Ti5Mo4Pd [P4/mmm] | r2SCAN meta-GGA | elastic stiffness C11: 234 GPa | elastic stiffness C12: 152 GPa | elastic stiffness C13: 140 GPa | elastic stiffness C33: 251 GPa | elastic stiffness C44: -0.4 GPa | elastic stiffness C66: 23.7 GPa
double perovskite Sr2AlSbO6 | r2SCAN meta-GGA | elastic stiffness C11: 302 GPa | elastic stiffness C12: 115 GPa | elastic stiffness C44: 138 GPa